Calculated properties

* Ti2InN MAX phase, point defect Sn_Ti, 1/16 substitution: r2SCAN+SOC (remark: doubtful: it includes the strain energy of another functional's geometry) substitution energy 4.58 eV
* CoGa2 in Fddd, Fe substituting for Co, 1 in 12: MACE-MPA-0 (machine-learned potential) substitution energy 0.20 eV
* PdPtCo2Ge2 in P4mm, point defect Al_Ge (next to 4 Co, 1 Pd and 4 Pt), 1/8 substitution: DFT-r2SCAN substitution energy -1.03 eV
* PtTe in R-3m, point defect Mo_Pt, 1/14 substitution: DFT-HSE06 (remark: doubtful: it includes the strain energy of another functional's geometry) substitution energy 1.75 eV
* H2MoO3Cl2 in Pmn21, Nb substituting for Mo, 1 in 4: DFT-HSE06 (remark: doubtful: it includes the strain energy of another functional's geometry) substitution energy -0.41 eV
* Hf5Ir3 in P6_3/mcm, point defect Zr_Hf (8-fold site), 1/20 substitution: r2SCAN+SOC (remark: doubtful: it includes the strain energy of another functional's geometry) substitution energy 0.12 eV
* Mg2TiO4 in P4122, Te substituting for Ti, 1 in 4: DFT-r2SCAN (remark: doubtful: two programs disagree under PBEsol) substitution energy 8.19 eV
* HfSn3S5Se3 in Cm, Br substituting for Se (site 2 of 3), 1 in 6: DFT-r2SCAN substitution energy -0.40 eV
* Y4InS2 in P21/m, Ge substituting for In, 1 in 4: DFT-PBEsol substitution energy -0.65 eV
* ordered MoSe0.5Te1.5 in P2/m, point defect P_Se, 1/4 substitution: rVV10 (remark: doubtful) substitution energy 0.87 eV
* Hf3Fe2In3 in P31m, Cd substituting for In, 1 in 9: DFT-r2SCAN substitution energy 0.45 eV
* NbCuIn2 in P4/mmm, point defect Mo_Nb, 1/8 substitution: DFT-r2SCAN substitution energy 1.13 eV
* Ti2V5W5 in P3m1, Ta substituting for V (next to 2 Ti, 3 V and 9 W), 1 in 15: WC (remark: doubtful: it includes the strain energy of another functional's geometry) substitution energy 0.11 eV
* beta-trigermanium tetranitride in P6_3/m, point defect Fe_Ge, 1/18 substitution: MS0 (remark: doubtful: it includes the strain energy of another functional's geometry) substitution energy 2.34 eV
* LaCuNiGe2 in Cmme, point defect Al_Ge (5-fold site), 1/12 substitution: DFT-PBEsol substitution energy 0.79 eV
* Sn3Ge2SiN8 in R3m, point defect O_N (site 1 of 4), 1/32 substitution: MACE-MPA-0 (machine-learned potential) substitution energy -2.47 eV
* VTeSe4 in C2/m, Po substituting for Te, 1 in 6: rVV10 substitution energy -0.04 eV
* CsAgTeS3 in P2_1/c, point defect Sb_S (site 3 of 3), 1/12 substitution: DFT-PBEsol (remark: doubtful) substitution energy 1.80 eV
* Au2Cu4Sn3Bi3 in P3m1, Zn substituting for Au (next to 6 Bi and 2 Cu), 1 in 6: DFT-HSE06 (remark: doubtful: it includes the strain energy of another functional's geometry) substitution energy 0.24 eV
* TaPd in P4/nmm, point defect Cd_Ta, 1/16 substitution: PET-OMat-S (machine-learned potential) substitution energy 1.19 eV
* Hf2TiPt2Ni2As4 in Pm, Pd substituting for Ni (9-fold site), 1 in 6: N12 (remark: doubtful: it includes the strain energy of another functional's geometry) substitution energy 0.29 eV
* MgLaRhSi2 in I-4m2, point defect Zn_Si, 1/10 substitution: DFT-PBEsol substitution energy 1.34 eV
* Zn3Ga2Ge3N8 in P-4, point defect C_N (next to 1 Ga, 2 Ge and 1 Zn), 1/16 substitution: DFT-PBEsol (remark: doubtful) substitution energy 2.86 eV
* YRuP in P-62m, point defect Co_Ru, 1/9 substitution: DFT-PBEsol substitution energy 0.44 eV
* MgScZnIn in F-43m, point defect Au_Mg, 1/8 substitution: PET-OMat-S (machine-learned potential) substitution energy -0.37 eV
* Cu3Au-type Pt3Sn, point defect Pb_Sn, 1/8 substitution: DFT-PBEsol substitution energy 1.29 eV
* Ti2GaC MAX phase in P6_3/mmc, point defect In_Ti, 1/16 substitution: DFT-r2SCAN substitution energy 3.44 eV
* D022 VPt3 in I4/mmm, point defect Au_Pt (site 1 of 2), 1/24 substitution: SevenNet-0 (machine-learned potential) substitution energy 0.87 eV
* wurtzstannite copper zinc tin sulphide, point defect Bi_S (site 3 of 3), 1/16 substitution: DFT-HSE06 substitution energy 2.57 eV
* Ta2GaC MAX phase in P6_3/mmc, point defect Sb_Ga, 1/8 substitution: DFT-PBEsol (remark: doubtful) substitution energy 1.00 eV
* Mg2RhSn in P63/mmc, Au substituting for Rh, 1 in 8: DFT-HSE06 substitution energy 0.54 eV
* AuSnInSe3 in Cmcm, point defect Pb_Sn, 1/6 substitution: DFT-r2SCAN substitution energy -0.36 eV